Simulation summary

At the G0W0@r2SCAN (with r2SCAN's spin-orbit coupling added) level, MgHgO2 (space group R-3m) shows a calculated Eg,dir − Eg (G0W0+SOC) of 0.55 eV.